{"formula": "Rb2SSe3Y2", "sg": "P3m1", "xc": "r2SCAN+rVV10", "mean Bader basin volume (Rb) [Å³]": 27.9, "mean Bader basin volume (Y) [Å³]": 15.2, "mean Bader basin volume (Se) [Å³]": 37.8, "mean Bader basin volume (S) [Å³]": 34.5}
{"formula": "BCu2Se4Sr", "sg": "I-42m", "xc": "DFT (r2SCAN)", "mean Bader charge (Sr) [e]": 1.51, "mean Bader charge (Cu) [e]": 0.46, "mean Bader charge (B) [e]": 0.88, "mean Bader charge (Se) [e]": -0.83}
{"formula": "AuY2Zn3", "sg": "Fmmm", "xc": "DFT (r2SCAN)", "resistivity times mean free path along worst axis [×10⁻¹⁶ Ω m²]": 18.0}
{"formula": "C30H22Co2N4O10", "sg": "P-1", "xc": "r2SCAN+rVV10 shifted to the HSE06 gap", "onset of direct absorption at 1 per μm [eV]": 3.35, "theoretical onset above band gap [eV]": 0.12, "onset of direct absorption at 10 per μm [eV]": 3.42, "direct absorption at 589 nm [per μm]": 0.00, "efficiency of an ideal solar cell 0.5 μm thick by direct absorption [%]": 1.9}
{"formula": "NpO6RbSr2", "sg": "P21/c", "xc": "DFT (r2SCAN)", "energy above hull [meV/atom]": 27, "cohesive energy [eV/atom]": 5.44, "density [g/cm³]": 5.61, "formation energy with spin-orbit coupling [eV/atom]": -2.912}
{"formula": "AgAl2Au2Sr", "sg": "P-3m1", "xc": "DFT (r2SCAN)", "volume [Å³/atom]": 21.2}
{"formula": "Rh4In3Al", "sg": "P4/mmm", "xc": "DFT (r2SCAN)", "states at the Fermi level per eV per atom of its element (Rh 4d)": 0.36, "states at the Fermi level per eV per atom of its element (In 5s)": 0.016, "states at the Fermi level per eV per atom of its element (In 5p)": 0.15, "states at the Fermi level per eV per atom of its element (Al 3p)": 0.13}
{"formula": "AgAsO5Sn", "sg": "C2/c", "case": "H(i) center, μ_i fixed by the host's decomposition phases", "xc": "r2SCAN with HSE06 band edges", "formation energy with Fermi level in mid gap [eV]": 0.49}